Simulation summary

We ran r²SCAN+U on monoclinic CeHg2In3Cl6 (C2/m) and found that its volume is 33.1 Å³/atom.
We ran r²SCAN+rVV10 with HSE06 band edges on V_H in monoclinic C8H7KO2S (P21/c) (site 4e at 0.34 0.21 0.29, in equilibrium with the phases into which the crystal would decompose) and found that its defect formation enthalpy with the Fermi energy at midgap is 1.76 eV.
We ran r2SCAN meta-GGA on orthorhombic KSr2GaO4 (Cmcm) and found that its E_above_hull is 63 meV atom⁻¹, its crystal binding energy relative to isolated atoms is 4.78 eV atom⁻¹ and its ρ is 4.27 g cm⁻³.
When Li_i in orthorhombic Li2Mg2(SO4)3 (Pbcn) (in the growth that favours it most) is calculated with r²SCAN with HSE06 band edges (remark: further charges may be stable), the defect formation energy at the valence band maximum (q = +1) is -2.71 eV.